Calculated properties

CaIrP [I41md]
functional: DFT (r2SCAN)
real part of the dielectric function at 633 nm: -3.0
ε_2 at 633 nm: 14

Co2ZnGa2 [P4/mbm]
functional: DFT (r2SCAN)
real part of the dielectric function at 633 nm: 9.7
ε_2 at 633 nm: 23